First-principles data

[r2SCAN+U] Mn1 Nb1 O6 Sr2 [C2/c, monoclinic]: electrons per atom (filled shells, Mn 3d) = 4.9, band centre from the valence band top (filled shells, Mn 3d) = -3.98 eV, electrons per atom (filled shells, Nb 4d) = 2.6, band centre from the valence band top (filled shells, Nb 4d) = -4.89 eV, electrons per atom (filled shells, O 2p) = 5.1, band centre from the valence band top (filled shells, O 2p) = -3.38 eV
[HSE06] ordered MnI0.5Br1.5 [P-3m1, trigonal]: calculated band gap = 3.6 eV